First-principles data

According to r²SCAN, hexagonal GaNbTiN (space group P-6m2) has a spectral position of the reflectivity minimum of 650 nm and a minimum reflectance of the dip of 48 %.